Compound	Symmetry	Method	Conventional cell volume [Å³]	Number of formula units Z
monoclinic Hf<sub>2</sub>ZrFe<sub>2</sub>Pd<sub>2</sub>As<sub>4</sub>	Pm	r2SCAN	191.0	1